Simulation summary

| compound | space group | functional | result |
|---|---|---|---|
| Ga5N4 | R-3m | vdW-DF3-opt1 | unit-cell volume (hexagonal axes, Z = 3) 284.9 Å³ |
| Ir3O7 | P21/c | r2SCAN meta-GGA | unit-cell volume 439.2 Å³; number of formula units Z 4 |
| K(NH3)2NH2 | C2221, No. 20 | r²SCAN+D3 | cell volume 426.2 Å³; number of atoms in the cell 48; volume per atom 8.880 Å³ |
| KO | P63/mmc, No. 194 | DFT (PBEsol) | unit cell volume (8 atoms) 139.3 Å³ |
| PdGa | Pm-3m | PET-OMAD-S (machine-learned potential) | unit cell volume (Z = 1) 28.72 Å³ |
| Mg14NiSn | Amm2, No. 38 | r2SCAN meta-GGA | unit cell volume 680.6 Å³; number of atoms in the cell 32; volume per atom 21.27 Å³ |
| Cs2Au2BrCl5 | I4mm | r²SCAN+rVV10 | unit cell volume (20 atoms) 598.0 Å³ |
| BaCuSi4O10 | P4/ncc, No. 130 | r²SCAN+U | unit cell volume 905.6 Å³; number of atoms in the cell 64; volume per atom 14.15 Å³ |
| Au4SnBi5 | C2/m | r²SCAN+rVV10 | conventional cell volume 541.8 Å³; number of formula units Z 2 |
| AgAlSe2 | Ibam, No. 72 | DFT (PBEsol) | volume of the unit cell 376.1 Å³; number of atoms in the cell 16 |
| Ba25TiF54 | P1, No. 1 | r2SCAN meta-GGA | conventional cell volume (Z = 1) 1598 Å³ |
| La2CoAg | P2/m, No. 10 | r2SCAN meta-GGA | unit cell volume (4 atoms) 97.45 Å³; volume per atom 24.36 Å³ |
| LuVBiO | Pmma, No. 51 | r2SCAN meta-GGA | volume of the unit cell 168.0 Å³; number of formula units Z 2; volume per atom 20.99 Å³ |
| Ba2Lu2O5 | Ima2, No. 46 | MACE-MPA-0 (machine-learned potential) | cell volume V 653.1 Å³; number of atoms in the cell 36; volume per atom 18.14 Å³ |
| ordered GeTe0.5S0.5 | P21/m, No. 11 | r2SCAN meta-GGA | unit cell volume 202.0 Å³; number of atoms in the cell 8 |
| CoPS3 | C2/m, No. 12 | DFT (PBEsol) | unit cell volume (Z = 4) 349.6 Å³ |
| bcc Ge | - | GFN1-xTB (tight binding) | unit cell volume 36.72 Å³; number of atoms in the cell 2 |
| CaZn2N2 | P-3m1, No. 164 | r2SCAN meta-GGA | volume of the conventional unit cell (Z = 1) 61.25 Å³ |
| CaC2O4 | Pmna, No. 53 | r²SCAN+rVV10 | unit cell volume (Z = 4) 431.8 Å³; volume per atom 15.42 Å³ |
| SrPdZn | Pnma, No. 62 | r2SCAN meta-GGA | unit cell volume (12 atoms) 266.5 Å³ |
| LiSbTe2 | P4mm, No. 99 | r2SCAN meta-GGA | cell volume V 118.8 Å³; number of formula units Z 1 |
| SrPbHf2S5O | Imm2, No. 44 | DFT (PBEsol) | unit cell volume (Z = 2) 428.4 Å³; volume per atom 21.42 Å³ |
| Ga3C | C2, No. 5 | r2SCAN meta-GGA | unit cell volume (Z = 36) 2256 Å³ |
| Li2CoFeAlS5 | P1, No. 1 | r2SCAN meta-GGA | cell volume 194.6 Å³; number of atoms in the cell 10 |
| Ba5Nb2O9(O2) | C2, No. 5 | r2SCAN meta-GGA | unit-cell volume (Z = 2) 565.9 Å³ |
| HfSiO4 | F-43m | DFT (PBE) | unit-cell volume 562.8 Å³; number of formula units Z 4 |
| AgGa8Al5 | I-4, No. 82 | r2SCAN meta-GGA | unit cell volume (28 atoms) 511.8 Å³; volume per atom 18.28 Å³ |
| Ba3ZrTi2O9 | P4/mmm, No. 123 | SevenNet-0 (machine-learned potential) | unit cell volume 209.2 Å³; number of atoms in the cell 15; volume per atom 13.95 Å³ |
| Na3Ca2SbO6 | Fddd, No. 70 | r2SCAN meta-GGA | cell volume 1231 Å³; number of formula units Z 8 |
| K2GeVF6 | P-1 | r²SCAN+U | unit cell volume (10 atoms) 152.3 Å³; volume per atom 15.23 Å³ |
| AgInW2O8 | P2/c, No. 13 | MACE-MPA-0 (machine-learned potential) | volume of the unit cell (Z = 2) 320.8 Å³; volume per atom 13.36 Å³ |
| CrSb | Cmcm, No. 63 | DFT (PBEsol) | cell volume (8 atoms) 154.5 Å³; volume per atom 19.31 Å³ |